With r²SCAN, we obtain for Rh₂InSi (Cmcm, No. 63) a colour CIELAB (L*) of 72, a colour CIELAB (a*) of 1, a colour CIELAB (b*) of 7 and a colour CIELAB (C*) of 7.

With r²SCAN, we obtain for Au₄Ga₃Sb₃ (P3m1, No. 156) a colour CIELAB (L*) of 88, a colour CIELAB (a*) of 1, a colour CIELAB (b*) of 1 and a colour CIELAB (C*) of 1.

With r²SCAN, we obtain for Zr₂TiNi₂ (Immm, No. 71) a colour CIELAB (L*) of 80, a colour CIELAB (a*) of 5, a colour CIELAB (b*) of 5 and a colour CIELAB (C*) of 7.

Calculations on La2NiAu3Ga4 (P-4m2) with r²SCAN yield a colour CIELAB (L*) of 80, a colour CIELAB (a*) of -4, a colour CIELAB (b*) of 9 and a colour CIELAB (C*) of 10.

Calculations on InGa3Sn2 (Cmcm) with r²SCAN yield a colour CIELAB (L*) of 92, a colour CIELAB (a*) of -1, a colour CIELAB (b*) of -1 and a colour CIELAB (C*) of 1.

With r²SCAN, we obtain for LaAgAl₅ (P4/mmm, No. 123) a colour CIELAB (L*) of 84, a colour CIELAB (a*) of -3, a colour CIELAB (b*) of 0.00 and a colour CIELAB (C*) of 3.

Calculations on La₆SiSb₂Se₃ (C2/m, No. 12) with r²SCAN+rVV10 yield a colour CIELAB (L*) of 62, a colour CIELAB (a*) of -2, a colour CIELAB (b*) of -2 and a colour CIELAB (C*) of 3.

Calculations on ScGa (I4₁/amd, No. 141) with r²SCAN yield a colour CIELAB (L*) of 74, a colour CIELAB (a*) of 11, a colour CIELAB (b*) of 7 and a colour CIELAB (C*) of 13.

Calculations on PdPtB (Pmn21) with r²SCAN yield a colour CIELAB (L*) of 75, a colour CIELAB (a*) of -2, a colour CIELAB (b*) of 3 and a colour CIELAB (C*) of 4.

Calculations on CsCl-type GdAg (Pm-3m) with r²SCAN yield a colour CIELAB (L*) of 70, a colour CIELAB (a*) of 9, a colour CIELAB (b*) of 5 and a colour CIELAB (C*) of 10.

Calculations on A15 V₃Ge (Pm3̄n, No. 223) with r²SCAN yield a colour CIELAB (L*) of 82, a colour CIELAB (a*) of 1, a colour CIELAB (b*) of 1 and a colour CIELAB (C*) of 1.

With r²SCAN, we obtain for γ-CuTi-type ZrAg a colour CIELAB (L*) of 80, a colour CIELAB (a*) of 3, a colour CIELAB (b*) of -7 and a colour CIELAB (C*) of 8.